First-principles data

Calculations on orthorhombic LiIn$_2$I$_3$ (Pnma, no. 62) with r2SCAN meta-GGA yield a share of the equilibrium shape on its main form of face of 28 %, a flatness of the equilibrium shape of 1.22, an elongation of the equilibrium shape of 1.101, a sphericity of the equilibrium shape of 0.93 and a formation energy of a 5 nm particle of -0.761 eV per atom. With r2SCAN meta-GGA, we obtain for monoclinic KHf$_4$Ta$_2$Sb$_3$S$_{18}$ (C2/m, no. 12) a share of the equilibrium shape on its main form of face of 75 %, an elongation of the equilibrium shape of 1.11 and a formation energy of a 5 nm particle of -1.159 eV per atom.